## BaPb3Ti4O12 in I4mm
MACE-MPA-0 (machine-learned potential) results
volume of the unit cell (40 atoms): 580.8 Å³
volume per atom: 14.52 Å³

## BaSrSiSe4 in P2_1/m
r²SCAN+rVV10 results
unit-cell volume (14 atoms): 403.1 Å³

## BiTe (bismuth monotelluride) in R-3m
MACE-MPA-0 (machine-learned potential) results
remark: doubtful: it relaxed to a cell whose proportions differ from the given one's by over 8%
volume of the unit cell (hexagonal axes, 6 atoms): 205.9 Å³

## RbKCl2F12 in R-3
PET-OMat-S (machine-learned potential) results
volume of the conventional unit cell (hexagonal axes): 771.8 Å³
number of atoms in the cell: 48

## cubic perovskite BaNbO3 in Pm-3m
HSE06 results
unit cell volume: 67.95 Å³
number of formula units Z: 1
volume per atom: 13.59 Å³

## Na3O(N3) in R-3m
r²SCANh results
unit cell volume (hexagonal axes, 21 atoms): 293.2 Å³

## YAlSe3 in P2_1/c
r2SCAN results
unit cell volume (Z = 8): 1108 Å³

## CuH in P63mc
PBEsol, at 300 K with vibrations, on the crystal relaxed again in that results
volume of the conventional unit cell: 31.92 Å³
number of formula units Z: 2

## Cu3Te2Se in Imm2
r2SCAN results
cell volume V (12 atoms): 278.0 Å³

## CGe2Si5 in Pmm2
PET-OMAD-S (machine-learned potential) results
cell volume: 141.6 Å³
number of formula units Z: 1

## Ag5Sn in C2
mBEEF results
cell volume V: 218.7 Å³
number of formula units Z: 2

## TmCo2Si2 in I4/mmm
r2SCAN results
volume of the unit cell: 140.5 Å³
number of atoms in the cell: 10